Q: What does r2SCAN meta-GGA give for moganite (silica)?
A: The cell volume V (36 atoms) is 453.6 Å³.

Q: What does SevenNet-0 (machine-learned potential) give for Co$_{4}$Hf$_{4}$Si$_{7}$ (I4/mmm)?
A: The cell volume V (60 atoms) is 836.6 Å³.

Task: estimate the r2SCAN meta-GGA result for Y4P3 (R-3m).
Answer: cell volume V (hexagonal axes, 21 atoms) 528.8 Å³

Q: What does DFT (PBEsol) give for Au$_{4}$InBi (R3)?
A: The cell volume V (hexagonal axes, 18 atoms) is 362.6 Å³.

Q: What does r2SCAN meta-GGA give for MoSbF6 (R-3)?
A: The cell volume V (hexagonal axes) is 371.0 Å³, the number of formula units Z is 3 and the volume per atom is 15.46 Å³.

Task: estimate the r2SCAN meta-GGA result for Cd$_{2}$Mg$_{8}$Se$_{3}$STe$_{6}$ (Pm).
Answer: cell volume V 609.6 Å³ and number of formula units Z 1

Task: estimate the PET-OMat-S (machine-learned potential) result for Zn2Sn3O8 (C2/m).
Answer: cell volume V (Z = 2) 336.8 Å³

Task: estimate the r2SCAN meta-GGA result for CaPd2Au (R-3m).
Answer: cell volume V (hexagonal axes, Z = 9) 687.6 Å³

Q: What does r²SCAN0 give for Na$_{3}$VB$_{6}$O$_{13}$ (P2$_{1}$2$_{1}$2$_{1}$)?
A: The cell volume V (Z = 4) is 958.6 Å³.

Q: What does DFT (PBE) give for KYHf$_{2}$O$_{6}$ (P4/mmm)?
A: The cell volume V (10 atoms) is 136.8 Å³ and the volume per atom is 13.68 Å³.

Task: estimate the DFT (PBEsol) result for MgS2 (R-3m).
Answer: cell volume V (hexagonal axes) 182.2 Å³, number of formula units Z 3 and volume per atom 20.24 Å³

Q: What does PET-OMat-S (machine-learned potential) give for Ba$_{2}$CaOsO$_{6}$ (Fm$\bar{3}$m)?
A: The cell volume V is 604.8 Å³, the number of atoms in the cell is 40 and the volume per atom is 15.12 Å³.

Task: estimate the vdW-DF-cx result for LuTeCl (C2/m).
Answer: cell volume V 366.1 Å³, number of atoms in the cell 12 and volume per atom 30.51 Å³

Task: estimate the PET-OMat-S (machine-learned potential) result for Co4PtPd2Ni3 (P4mm).
Answer: cell volume V (10 atoms) 123.6 Å³

Q: What does PBEsol+U give for MgZnO$_{2}$ (P4/nmm)?
A: The cell volume V is 76.50 Å³ and the number of formula units Z is 2.

Q: What does DFT (PBEsol) give for CuGaSSe (P3m1)?
A: The cell volume V (4 atoms) is 81.03 Å³ and the volume per atom is 20.26 Å³.

Q: What does r2SCAN meta-GGA give for LiIr (P$\bar{6}$m2)?
A: The cell volume V is 26.50 Å³ and the number of atoms in the cell is 2.

Task: estimate the PET-OMAD-S (machine-learned potential) result for Ga7PAs2Sb4 (R3m).
Answer: cell volume V (hexagonal axes, Z = 3) 1073 Å³

Q: What does r2SCAN meta-GGA give for HfNiGa$_{2}$ (I4mm)?
A: The cell volume V is 1197 Å³ and the number of atoms in the cell is 80.

Task: estimate the DFT (PBEsol) result for BaYBS$_{4}$ (C2/m).
Answer: cell volume V 622.4 Å³, number of formula units Z 4 and volume per atom 22.23 Å³

Q: What does HSE06+D3(BJ) give for Ga$_{3}$TeSe$_{2}$ (Cm)?
A: The cell volume V is 609.0 Å³ and the number of atoms in the cell is 24.

Task: estimate the r2SCAN meta-GGA result for GdBN$_{2}$ (R$\bar{3}$c).
Answer: cell volume V (hexagonal axes, 72 atoms) 826.6 Å³ and volume per atom 11.48 Å³

Q: What does PET-OMAD-S (machine-learned potential) give for In4GaSb5 (Imm2)?
A: The cell volume V (20 atoms) is 666.4 Å³.

Task: estimate the DFT (PBEsol) result for Hf$_{2}$ZrGeO$_{8}$ (Cmmm).
Answer: cell volume V (24 atoms) 281.3 Å³ and volume per atom 11.72 Å³

Q: What does r2SCAN meta-GGA give for Y$_{2}$OS$_{2}$ (C2/m)?
A: The cell volume V (20 atoms) is 450.2 Å³.

Task: estimate the PET-OMat-S+D3(BJ) (machine-learned potential) result for Ga$_{2}$SeS (P$\bar{6}$m2).
Answer: cell volume V 184.3 Å³ and number of formula units Z 2

Q: What does DFT (PBEsol) give for CsO$_{4}$Br (F$\bar{4}$3m)?
A: The cell volume V is 535.4 Å³ and the number of atoms in the cell is 24.

Task: estimate the r2SCAN meta-GGA result for KGdTe4 (P4/nbm).
Answer: cell volume V (Z = 2) 417.5 Å³ and volume per atom 34.79 Å³

Q: What does DFT (PBEsol) give for Li$_{8}$Cu (I4/mmm)?
A: The cell volume V is 312.6 Å³, the number of atoms in the cell is 18 and the volume per atom is 17.37 Å³.

Q: What does HSE06 hybrid DFT give for TaNbO$_{4}$ (I4$_{1}$/a)?
A: The cell volume V is 1117 Å³ and the number of formula units Z is 16.

Q: What does r²SCAN+rVV10 give for V$_{2}$Sn$_{3}$S$_{6}$Se$_{4}$ (P3m1)?
A: The cell volume V (15 atoms) is 335.5 Å³ and the volume per atom is 22.36 Å³.

Task: estimate the DFT (PBEsol) result for ordered CdSe$_{0.5}$Te$_{0.5}$ (P$\bar{4}$m2).
Answer: cell volume V (4 atoms) 124.6 Å³